First-principles data

TlGaTeO₆ (P3̄1c, no. 163) by r2SCAN => average Tl Bader charge 1.78 e, average Ga Bader charge 2.03 e, average Te Bader charge 3.43 e, average O Bader charge -1.21 e
K₄OsO₄ (C2/m, no. 12) by r2SCAN => stiffness coefficient c46 1.8 GPa
(010) Ba₂Al₂S₅ surface (C2/c, no. 15), S-terminated, with 2 S beneath by r2SCAN+rVV10 => shift of the outer S atoms toward the vacuum, relative to the slab midplane 0.08 Å
Co2Ni (Cmcm) by r2SCAN => Co magnetic moment 1.94 Bohr magnetons, Ni magnetic moment 0.77 Bohr magnetons
Fe₃Co₂ (P4/mmm, no. 123) by r2SCAN => imaginary dielectric function ε2 (interband only) at 3 eV 18, imaginary dielectric function ε2 (interband only) at 5 eV 4.9
BaV₄O₉ (P2/c, no. 13) by r2SCAN+U and PBEsol+U => highest polar longitudinal optical phonon frequency 1001 1/cm
K4SiGeSb4 (I222) by ωB97X (remark: doubtful: the k-points may have missed a band edge, or a crossing of bands) => theoretical energy band gap 5.0 eV
F-43m NiMnSb(110) on Fm-3m Au(110) by r2SCAN+rVV10 => work of separation W_sep 2.48 J m⁻², shortest interatomic distance across the interface 2.57 Å, interfacial contact potential -0.49 eV
HfZrN2 (R-3m) by r2SCAN => DOS at EF with SOC 0.31 per eV per atom, E_coh with spin-orbit coupling 7.21 eV/atom
(101̄7) Ca₃Lu₄O₉ surface (R32, no. 155) by r2SCAN => γ_surf 1.2 J m⁻²
Bi2Ti2O7 (Fd-3m), electrons by HSE06+SOC => max. power factor/τ (T = 300 K) 16 ×10¹⁰ W/(m K² s), max. power factor/τ (T = 600 K) 26 ×10¹⁰ W/(m K² s), max. power factor/τ (T = 900 K) 32 ×10¹⁰ W/(m K² s)
(211) Cs₃In₅Cl₁₂ surface (Im3̄m, no. 229) by r2SCAN+rVV10 => work function φ 3.8 eV
HfRuIrGa (F-43m), (111) surface, ending in half a plane of Ru over Hf and, on the other side, ending in half a plane of Ru over Ga by r2SCAN => surface energy γ̄ (mean of top and bottom surfaces) 2.78 J m⁻², isotropic part of the mean tensile surface stress 2.7 N/m
Zr2BiP (P63/mmc) by r2SCAN => stiffness coefficient c11 175 GPa, stiffness coefficient c12 69.9 GPa, stiffness coefficient c13 84.5 GPa, stiffness coefficient c33 190 GPa, stiffness coefficient c44 100 GPa
Ga3O3(PO4) (R3m) by r2SCAN => mean force-constant self-term for Ga 325 N/m, mean force-constant self-term for P 1037 N/m, mean force-constant self-term for O 334 N/m
Ba₂YMoO₆ (C2/m, no. 12) by r2SCAN+U (remark: without LO-TO splitting) => highest optical phonon frequency at Γ 798 1/cm
ZnInAsTe (R3m, no. 160) by r2SCAN+rVV10 and r2SCAN (remark: signs depend on the cell's orientation) => piezo coefficient d15 1.4 pC/N, piezo coefficient d22 0.4 pC/N, piezo coefficient d31 0.1 pC/N, piezo coefficient d33 -0.9 pC/N
Cs₄HgGa₂SiTe₈ (Cc, no. 9) by HSE06 => theoretical Eg^dir 1.30 eV, theoretical band gap including spin-orbit coupling 1.17 eV
YbPS₃ (P2₁/c, no. 14) by r2SCAN => hull distance 0.0 meV/atom, atomisation energy per atom 4.07 eV/atom, calculated density 4.63 g/cc, formation energy with SOC -1.198 eV/atom
In2GeSe2 (R3m) by r2SCAN+rVV10 => volume 29 Å³/atom
CoPd₅Se₄ (I222, no. 23) by r2SCAN => bulk modulus K 114 GPa
SrDy₂CuO₅ (Pnma, no. 62) by r2SCAN+U (remark: 4f levels left out) => hull distance 23 meV/atom, calculated density 7.76 g/cc, total magnetization excluding 4f moments 0.00 μB per formula unit
ScMn₆Si₆ (P6/mmm, no. 191) by r2SCAN => fractional change in magnetic moment per fractional change in volume 1.08, bulk modulus (K) 163 GPa
monolayer WSSe (S side down) on Co(0001) by r2SCAN+rVV10 with HSE06 band edges (remark: this method failed a lab check: a barrier's change between two contacts, against spectra) => Schottky barrier height for electrons 0.576 eV, Schottky barrier height for holes 1.35 eV